DFT results

Crystal; Symmetry; System; Method; Remark; Result
TiNbB3; Cmcm; -; r2SCAN; -; "interband part of Im ε(ω) at a photon energy of 0.5 eV 52; interband part of Im ε(ω) at a photon energy of 0.75 eV 42; interband part of Im ε(ω) at a photon energy of 1 eV 34; interband part of Im ε(ω) at a photon energy of 1.25 eV 32; interband part of Im ε(ω) at a photon energy of 1.5 eV 27; interband part of Im ε(ω) at a photon energy of 2 eV 21"
Pr6CoBr10; P-1; -; r2SCAN+rVV10; -; "second-order elastic constant C11 44.3 GPa; second-order elastic constant C12 6.2 GPa; second-order elastic constant C13 11.6 GPa; second-order elastic constant C22 43.9 GPa; second-order elastic constant C23 6.1 GPa; second-order elastic constant C33 41.1 GPa"
CrLi₄O₁₂Po₂Sb; P1; -; r2SCAN; -; "mean atoms-in-molecules (AIM) charge on Li 0.90 e; mean atoms-in-molecules (AIM) charge on Cr 2.24 e; mean atoms-in-molecules (AIM) charge on Sb 3.05 e; mean atoms-in-molecules (AIM) charge on Po 2.54 e; mean atoms-in-molecules (AIM) charge on O -1.17 e"
In₂IrLa; Cmcm; -; r2SCAN; -; cell volume per atom 24.5 Å^3/atom
AgAu4Zn2Al; R-3m; -; r2SCAN; metallic, and in good metals electrons carry most of the heat; "Pugh's ratio B/G 7.14; compressional wave velocity 3.35 km s⁻¹; transverse sound velocity 1.15 km s⁻¹; Debye-averaged speed of sound 1.31 km s⁻¹; θ_Debye 154 K; lower limit of lattice thermal conductivity 0.49 W/(m·K)"
Ba₂Ca₃Sr₂; R3̄m; -; r2SCAN; -; "rigidity modulus 6.7 GPa; E-modulus 17.0 GPa; transverse contraction ratio 0.27; density 2.58 g/cm³; K 12.1 GPa; universal anisotropic index 4.5"
Al₅Ru₆W; Cmmm; -; r2SCAN; -; K0 241 GPa
Mg₂S₂SeZn; Cmc2₁; (110)-oriented surface, MgZnSeS termination above Mg₂S₂, from the bulk band edges; HSE06; -; CBM depth below vacuum 3.17 eV
Ge₂Mn₂U; I4/mmm; -; r2SCAN; -; "interband part of Im ε(ω) at a photon energy of 3 eV 12; interband part of Im ε(ω) at a photon energy of 5 eV 11"
Cs₂V₂O₆·H₂O; Pbcm; -; r2SCAN; -; "vibrational free energy at 50 K 100 meV atom⁻¹; vibrational free energy at 100 K 96 meV atom⁻¹; vibrational free energy at 200 K 80 meV atom⁻¹; vibrational free energy at 298 K 57 meV atom⁻¹; vibrational free energy at 600 K -48 meV atom⁻¹; vibrational free energy at 1000 K -237 meV atom⁻¹"
Ga₂Se₄Te; I4/m; -; r2SCAN+rVV10; -; "normalized first moment of the occupied Te 5p projected density of states about the VBM -2.28 eV; Se 4p PDOS per atom integrated over occupied states 4.4; normalized first moment of the occupied Se 4p projected density of states about the VBM -2.70 eV"
GaHfSbO6; P42nm; -; r2SCAN; signs depend on the cell's orientation; "r33 -0.72 pm/V; r51 -0.06 pm/V; r13 -0.05 pm/V"